First-principles data

compound  symmetry  system  theory  result
BaSrO2  R-3m  N on O's site  r2SCAN with HSE06 band edges  FWHM at 300 K of the luminescence from hole capture by a centre of charge -1 0.52 eV
SbS2  C2/m  holes  HSE06+SOC  Seebeck coefficient at 300 K and a carrier concentration of 1e+18 cm⁻³ 562 μV K⁻¹; Seebeck coefficient at 300 K and a carrier concentration of 1e+19 cm⁻³ 369 μV K⁻¹; Seebeck coefficient at 300 K and a carrier concentration of 1e+20 cm⁻³ 211 μV K⁻¹; Seebeck coefficient at 300 K and a carrier concentration of 1e+21 cm⁻³ 94 μV K⁻¹
Cu5Ag  P4/mmm, tetragonal  -  EAM (force field)  volume per atom 13.0 Å3/atom
Sn6NiEr2  Cmmm, orthorhombic  -  DFT (r2SCAN)  Fermi-level density of states 0.31 per eV per atom